formula; symmetry; system; functional; remark; computed VBM–CBM gap [eV]
Co2InAg3Au4; Amm2; -; HISS; not the ground state; 0.00
monoclinic AuCuIn2Se2Te2; C2, No. 5; on the lattice of AgCuIn2Se2Te2; r2SCAN; -; 0.00
rhombohedral CaPb2TeO6; R3, No. 146; -; HSE06; -; 3.90
orthorhombic Sr4BiSbO; Cmcm, No. 63; -; PBEsol+D3(BJ); -; 1.05
La3CuGe3; Imm2; -; r2SCAN; -; 0.00
Li3AgI4; Fmm2; -; r2SCAN+D3(BJ)-ATM; -; 3.81
trigonal RbKTeO3; P321, No. 150; -; HSE06; -; 4.73
trigonal PbGe4C; P3m1, No. 156; -; HSE06; -; 0.00
orthorhombic Au4MoTe4; Pca2_1, No. 29; -; r2SCAN+rVV10; -; 0.85
trigonal KGeO6I; P312, No. 149; +2.4% uniaxial strain along [1-100], other dimensions held; HSE06; -; 4.52
orthorhombic MnCoPtNi; Pmmm, No. 47; +1.5% biaxial strain in the (001) plane; PBEsol+DMFT; -; 0.00
monoclinic SrGaMoO5; C2/c, No. 15; -; HSE06; -; 1.46